DFT results

Co2ScGeC (space group Cmcm) was studied in DFT (r2SCAN), where its calculated band gap equals 0.00 eV.